Computed values

## Cd2SeTe (P-4m2)
BLYP results
unit-cell volume (4 atoms): 139.9 Å³

## Sr2Pt9Au8 (R-3m)
r2SCAN meta-GGA results
unit-cell volume (hexagonal axes, Z = 3): 1062 Å³

## ZnPbNP (P3m1)
GGA-PBEsol results
unit-cell volume (4 atoms): 75.17 Å³

## Ir (Fd3̄m)
CHGNet 0.3.0 (machine-learned potential) results
unit-cell volume (24 atoms): 375.9 Å³
volume per atom: 15.66 Å³

## Mg₂HfZrTi₂O₁₀ (Cm)
r2SCAN meta-GGA results
unit-cell volume: 395.1 Å³
number of atoms in the cell: 32

## HfTiN (Pmn2₁)
GGA-PBE results
unit-cell volume: 83.87 Å³
number of atoms in the cell: 6

## In₃GaTeSe₃ (P3m1)
PET-OMAD-S+D3(BJ) (machine-learned potential) results
unit-cell volume (8 atoms): 220.4 Å³

## TiNbAl₄ (P2)
GGA-PBE results
unit-cell volume: 302.9 Å³
number of atoms in the cell: 18

## Sr₂₃O₂₂(O₂)₂ (P4/mmm)
r2SCAN meta-GGA results
unit-cell volume (49 atoms): 825.2 Å³
volume per atom: 16.84 Å³

## ordered Mg₀.₅Hg₀.₅O (R3̄m)
r2SCAN meta-GGA results
unit-cell volume (hexagonal axes): 160.0 Å³
number of atoms in the cell: 12

## SiSeS (Pmmn)
r2SCAN+rVV10 results
unit-cell volume: 136.0 Å³
number of atoms in the cell: 6

## beta-BeO
DFT-LDA results
unit-cell volume: 56.33 Å³
number of atoms in the cell: 8
volume per atom: 7.041 Å³